Calculated properties

With HSE, we obtain for O on F's site in SrCaF4 (R-3m) (site 6c at 0 0 0.38) a double donor level (2+/+) above Ev of 0.62 eV, a double donor level (2+/+) below Ec of 8.42 eV, a donor level (+/0) above Ev of 2.22 eV, a donor level (+/0) below Ec of 6.82 eV, an acceptor level (0/−) above Ev of 4.14 eV and an acceptor level (0/−) below Ec of 4.90 eV.
Calculations on Hf3N4Ti (R-3m, No. 166) with r²SCAN yield an average Bader charge of Hf of 2.06 e, an average Bader charge of Ti of 1.75 e and an average Bader charge of N of -1.98 e.
Calculations on Ge2Te3 (P-31m) with r2SCAN+rVV10 yield an average on-site IFC (Ge) of 114 N/m and an average on-site IFC (Te) of 82 N/m.
Calculations on KLiN2Ti (C2/m, No. 12) with r²SCAN yield a hole effective mass along the b axis of 0.56 m0 and an effective hole mass along a direction tilted 5° from the c axis of 7.2 m0.